{"compound": "rhombohedral MgNi3Sn3", "space_group": "No. 148", "method": "r2SCAN", "calculated band gap with spin-orbit coupling [eV]": 0.00}
{"compound": "LaGaAl", "space_group": "P-6m2", "method": "r2SCAN", "permittivity at 633 nm (ε1)": 4.6, "permittivity at 633 nm (ε2)": 15}
{"compound": "tetragonal MnNi2Cu", "space_group": "No. 123", "method": "r2SCAN", "mean Bader charge (Mn) [e]": 0.62, "mean Bader charge (Ni) [e]": -0.29, "mean Bader charge (Cu) [e]": -0.04}
{"compound": "rhombohedral CdIn4As4Se", "space_group": "No. 160", "method": "r2SCAN + SOC", "remark": "The undoped crystal's own electrons and holes change the coefficient by 10 μV/K or more up to 10¹⁸ per cm³ at 300 K, up to 10¹⁹ at 600 K and up to 10²⁰ at 900 K, and the second set's often at heavier doping and lower temperature too. Those values, of which some even have their sign reversed, hang on the gap, and on giving electrons and holes the same relaxation time. r2SCAN usually makes a gap too narrow. HSE06 gives these bands a gap of 0.35 eV", "undoped Seebeck coefficient with scattering by density of states (300 K) [μV/K]": -98, "undoped Seebeck coefficient with scattering by density of states (600 K) [μV/K]": -55, "undoped Seebeck coefficient with scattering by density of states (900 K) [μV/K]": -46}
{"compound": "rhombohedral AgCu(SO4)2", "space_group": "No. 148", "method": "r2SCAN+U", "mean Bader charge (Ag) [e]": 0.85, "mean Bader charge (Cu) [e]": 1.55, "mean Bader charge (S) [e]": 4.07, "mean Bader charge (O) [e]": -1.32}
{"compound": "monoclinic calcium metatantalate", "space_group": "No. 12", "system": "free carriers (electrons)", "method": "r2SCAN + SOC", "Seebeck coefficient at 600 K (doping 1e+18 per cm³) [μV/K]": -708, "Seebeck coefficient at 600 K (doping 1e+19 per cm³) [μV/K]": -510, "Seebeck coefficient at 600 K (doping 1e+20 per cm³) [μV/K]": -318, "Seebeck coefficient at 600 K (doping 1e+21 per cm³) [μV/K]": -159}
{"compound": "tetragonal Sr2Pd4GeP3", "space_group": "No. 115", "method": "r2SCAN", "plasma frequency [eV]": 4.32, "rms Fermi velocity [×10⁵ m/s]": 4.87, "resistivity times mean free path [×10⁻¹⁶ Ω m²]": 13.9, "lowest plasma frequency [eV]": 3.46, "highest plasma frequency [eV]": 4.69, "resistivity times mean free path along best axis [×10⁻¹⁶ Ω m²]": 11.9}
{"compound": "hexagonal MgRh2", "space_group": "No. 194", "system": "(10-10) face, 4.4 Å film", "method": "PBEsol", "density of states within about 0.2 eV of the Fermi level [states/eV per atom]": 1.028}
{"compound": "cubic Hf4CN3", "space_group": "No. 221", "method": "r2SCAN", "electrons per atom (filled shells, Hf 5d)": 2.4, "band centre from the Fermi level (filled shells, Hf 5d) [eV]": -4.65, "electrons per atom (filled shells, C 2p)": 3.4, "band centre from the Fermi level (filled shells, C 2p) [eV]": -4.16, "electrons per atom (filled shells, N 2p)": 4.1, "band centre from the Fermi level (filled shells, N 2p) [eV]": -5.75}
{"compound": "monoclinic BiCm3O3", "space_group": "No. 12", "method": "r2SCAN", "mean Bader charge (Bi) [e]": -1.46, "mean Bader charge (Cm) [e]": 1.87, "mean Bader charge (O) [e]": -1.38}
{"compound": "hexagonal Y2Ag2GeSi", "space_group": "No. 187", "method": "r2SCAN", "states at the Fermi level [per eV per atom]": 0.23}
{"compound": "tetragonal Dy2InGe2", "space_group": "No. 127", "method": "r2SCAN", "energy of the cheapest swap of two unlike atoms [eV]": 1.01}
{"compound": "tetragonal FePd8", "space_group": "No. 139", "method": "PBEsol", "plasma energy (carriers by spin, majority) [eV]": 4.6, "states at Fermi level (carriers by spin, majority) [per eV per atom]": 0.40, "electron phonon coupling lambda (carriers by spin, majority)": 0.14, "transport electron phonon coupling (carriers by spin, majority)": 0.15, "plasma energy (carriers by spin, minority) [eV]": 3.5, "states at Fermi level (carriers by spin, minority) [per eV per atom]": 0.75}
{"compound": "MgCd2Te3", "space_group": "Cmc21", "system": "on the lattice of MgHg2Te3", "method": "CAM-B3LYP", "calculated band gap [eV]": 4.6}
{"compound": "CeSb2", "space_group": "Cmce", "method": "r2SCAN+rVV10", "sizes of spin moments (with spin-orbit coupling, Ce) [μB]": 0.82, "net spin moment (with spin-orbit coupling) [μB per formula unit]": 0.76}
{"compound": "tetragonal La2AgSi2", "space_group": "No. 127", "method": "r2SCAN", "states at the Fermi level [per eV per atom]": 0.60}